Computed values

compound, space group, method, saturation magnetisation μ_0M_s [T], spin polarization of the density of states at the Fermi level [%]
Ba3Hf2O9Sc, "P-3m1, #164", r2SCAN meta-GGA, 0.053, -93
MgCu4Sn-type MgNi4Y, -, r2SCAN meta-GGA, 0.066, -27